Calculated properties

Q: What does r2SCAN with HSE06 band edges give for the Pd vacancy (VPd) in PtPd2MgO6 [Cmmm, no. 65] (remark: further charges may be stable)?
A: The number of singly occupied orbitals in the -1 charge state is 3, the number of singly occupied orbitals in the -2 charge state is 2, the number of singly occupied orbitals in the -3 charge state is 1 and the number of singly occupied orbitals in the -4 charge state is 0.00.

Task: estimate the r2SCAN result for CuSr [R-3m, no. 166] (under biaxial strain of -0.75% in the (0001) plane).
Answer: average volume per atom 31 Å³ per atom

Q: What does r2SCAN give for PtBaGeSi2 [I4mm, no. 107]?
A: The PDOS(EF) of barium 5d orbitals per eV per atom of Ba is 0.19, the PDOS(EF) of platinum 5d orbitals per eV per atom of Pt is 0.21, the PDOS(EF) of germanium 4s orbitals per eV per atom of Ge is 0.019, the PDOS(EF) of germanium 4p orbitals per eV per atom of Ge is 0.33 and the PDOS(EF) of silicon 3p orbitals per eV per atom of Si is 0.30.

Q: What does r2SCAN shifted to the HSE06 gap give for AuNa5As2 [R-3m, no. 166]?
A: The calculated onset–gap separation (E_onset − E_gap) is 0.65 eV, the absorption threshold for vertical transitions at α = 10 μm⁻¹ is 1.99 eV and the ideal solar cell efficiency for a 0.5 μm thick absorber with direct absorption only is 15.3 %.

Task: estimate the r2SCAN+rVV10 result for U2H2I3Br [P3m1, no. 156].
Answer: in-plane (ab) hole effective mass 6.4 m0

Task: estimate the PBEsol result for AuNb3Ta2 [Cmmm, no. 65].
Answer: bulk modulus B 200 GPa

Task: estimate the r2SCAN with spin–orbit coupling result for KNaZnO2 [C2/c].
Answer: spin splitting of the valence band 0.00 meV, valence-band spin-splitting coefficient α 0.00 eV Å, conduction band spin-splitting energy 0.00 meV and k-linear conduction-band spin-splitting coefficient 0.00 eV Å

Task: estimate the HSE06 with spin–orbit coupling result for electrons in AlAg2BSe4 [I-4, no. 82].
Answer: Seebeck coefficient (1e+18 cm⁻³ doping, 900 K) -410 uV/K, Seebeck coefficient (1e+19 cm⁻³ doping, 900 K) -220 uV/K and Seebeck coefficient (1e+20 cm⁻³ doping, 900 K) -81 uV/K

Q: What does r2SCAN+U give for NiCuAgF6 [P-31c, no. 163]?
A: The ΔE_hull is 17 meV per atom and the crystal density is 4.98 g/cm3.

Task: estimate the r2SCAN result for potassium substituting for rubidium in RbYS2 [R-3m, #166] (1 of 7 replaced).
Answer: cell length a 4.063 angstrom, lattice parameter c 22.84 angstrom, mean dopant–neighbour distance over the 6 closest atoms 3.288 angstrom and volume change per atom -0.676 %

Task: estimate the r2SCAN result for InEu3O6 [Cmc2_1, no. 36].
Answer: saturation magnetization 1.43 T

Q: What does Slack's formula on r2SCAN's elastic constants give for SnGeSi4 [P-3m1, no. 164]?
A: The κ_lat at 300 K from Slack's equation is 14.4 W/(m·K).

Q: What does r2SCAN give for MgAg2SiS4 [I-4, no. 82]?
A: The maximum phonon frequency is 534 1/cm, the highest zone-center longitudinal optical phonon frequency is 534 1/cm, the average phonon frequency ⟨ω⟩ is 225 1/cm, the Debye characteristic temperature from the first moment of the phonon spectrum is 432 K, the maximum phonon gap width Δω_max is 79 1/cm and the phonon zero-point energy EZP is 41.9 meV per atom.

Q: What does r2SCAN with spin–orbit coupling give for holes in tetragonal niobium oxyphosphate?
A: The Seebeck coefficient (1e+18 cm⁻³ doping, 600 K) is 825 uV/K, the Seebeck coefficient (1e+19 cm⁻³ doping, 600 K) is 626 uV/K, the Seebeck coefficient (1e+20 cm⁻³ doping, 600 K) is 428 uV/K and the Seebeck coefficient (1e+21 cm⁻³ doping, 600 K) is 232 uV/K.

Q: What does r2SCAN give for CuHfSi2 [P4/nmm, no. 129]?
A: The average volume per atom is 15 Å³ per atom.

Task: estimate the r2SCAN result for Pd8SbAs2 [C2/m].
Answer: interband contribution to ε2 at 3 eV 11 and interband contribution to ε2 at 5 eV 6.6

Task: estimate the r2SCAN result for AgPd3Mg4 [R-3m, no. 166].
Answer: mean Bader basin volume V_Bader of Mg 5.7 Å³, mean Bader basin volume V_Bader of Pd 27.2 Å³ and mean Bader basin volume V_Bader of Ag 25.6 Å³

Q: What does HISS give for Nb7V3 [C2/m, no. 12]?
A: The electronic DOS in a window of about ±0.2 eV centered on the Fermi energy is 1.072 states/eV per atom.

Task: estimate the r2SCAN result for the (0001) face of Pt7CaBa2B2 [R-3m, no. 166] (terminated by Pt over Ba and, on the other side, terminated by Ba over 3 Pt).
Answer: γ_avg 0.86 J m-2 and average tensile surface stress (τ11 + τ22)/2 2.8 N/m

Task: estimate the r2SCAN result for CaMgO2 [Pmmn].
Answer: ion-clamped dielectric constant (r²SCAN) 3.37

Q: What does r2SCAN give for sodium trichloride [Pnma, no. 62]?
A: The enthalpy of formation is -1.0 eV per atom.

Task: estimate the PBEsol result for Fe5Pt3 [Cmmm].
Answer: average volume per atom 13 Å³ per atom

Task: estimate the r2SCAN+rVV10 with HSE06 band edges result for a cubic ZrO2(110)/corundum-type Cr2O3(01-12) heterostructure.
Answer: barrier height for holes going from ZrO2 to Cr2O3 -0.45 eV and barrier height for electrons going from Cr2O3 to ZrO2 0.00 eV

Task: estimate the r2SCAN result for Zn2CuBa2 [C2/m, no. 12].
Answer: CIELAB lightness L* 84, a* 0.00, color parameter b* 10 and C* 10